Calculated properties

L21 MnFe2Ga in #225 by PBEsol+SOC (remark: not the ground state) -> magnetic moment 5.58 μB per formula unit
CsSrSb in #129 by r²SCAN+rVV10 -> total spin moment 0.00 μB per formula unit
Ag4Fe2Sn2Se7S in Pm by HSE12s -> net moment 0.00 μB/formula unit
Ca2AcUS6 in R3 by r²SCAN+rVV10 -> total magnetic moment 0.00 μB per formula unit
CuNbI6 in #38 by r²SCAN+rVV10 -> magnetic moment per formula unit 0.00 μB
NiRhF6 in R-3 by r2SCAN -> net magnetic moment 3.00 μB per formula unit
HgMn4PaS8 in #160 by r2SCAN -> total spin moment 9.00 μB/formula unit
Y2Se2S in Pnma by r²SCAN+rVV10 -> magnetic moment per formula unit 0.00 μB
hexagonal MnPtGa in P63/mmc by B3LYP -> total spin moment per formula unit 4.25 μB
SnNb2O5 in P21/c by r²SCAN+rVV10 -> net magnetic moment 0.00 μB per formula unit
EuMg2La in Fm-3m by SOGGA (remark: another spin order may be lower) -> magnetic moment per formula unit 7.39 μB
IrIn3 in #136 by r²SCAN+rVV10 -> total spin moment 0.00 μB/formula unit